Simulation summary

compound; space group; case; functional; remark; formation enthalpy [eV]
cubic MnRh; Pm-3m; neutral Mn vacancy, Mn-rich; r2SCAN meta-GGA; -; 2.58
ScHfCo4; F-43m; neutral Hf vacancy, 24-atom cell, from the pure elements; OFR2; doubtful: it includes the strain energy of another functional's geometry; 1.89
monoclinic SnSi2; P2/m; neutral Si vacancy (site 4 of 4), 24-atom cell, Si-rich; r2SCAN meta-GGA; doubtful; 1.54
hexagonal Ta3AlC2; P6_3/mmc; neutral Ta vacancy, site 4f at 1/3 2/3 0.13, Ta-rich; r2SCAN meta-GGA; -; 3.99
orthorhombic Sr2TaO3N; Cmcm; neutral Sr vacancy, Sr-rich; r2SCAN meta-GGA; -; 6.45
trigonal GaAl3AsSb3; P3m1; neutral Sb vacancy (site 3 of 3), 32-atom cell, from the pure elements; r2SCAN+D3(BJ)-ATM; -; 3.60
P; Amm2; neutral P vacancy (site 3 of 4), 24-atom cell, from the pure elements; r2SCAN+D3(BJ); -; 1.92
monoclinic Cs4CdZnPb2; C2/m; neutral Zn vacancy, 32-atom cell, from the pure elements; GGA-PBEsol; -; 0.60
rhombohedral PtTe; R-3m; neutral Pt vacancy, Pt-rich; r2SCAN+rVV10; -; 2.06
monoclinic LaCoN3; C2/m; neutral Co vacancy, 30-atom cell, from the pure elements; MACE-MPA-0 (machine-learned potential); -; 0.83
monoclinic SrGa2O4; P2_1/c; neutral O vacancy, site 4e at 0.26 0.59 0.54, O-rich; r2SCAN meta-GGA; -; 4.14
rhombohedral SnGe7; R3; neutral Ge vacancy (site 2 of 3), 32-atom cell, Ge-rich; r2SCAN meta-GGA; -; 1.29
triclinic In6Ga2P3As5; P1; neutral In vacancy (site 5 of 6), 32-atom cell, from the pure elements; BEEF-vdW; doubtful: it includes the strain energy of another functional's geometry; 2.92
trigonal Bi2Sb4Te9; P3m1; neutral Sb vacancy (site 4 of 4), 45-atom cell, from the pure elements; rVV10; -; 1.83
Ti6PtGe2; P-62m; neutral Pt-on-Ti antisite (13-fold site), 27-atom cell, from the pure elements; PET-OMat-S (machine-learned potential); -; 0.39
rhombohedral InGa3ScAlN6; R3; neutral N vacancy (next to 3 Ga and 1 Sc), 24-atom cell, from the pure elements; GGA-PBEsol; -; 3.30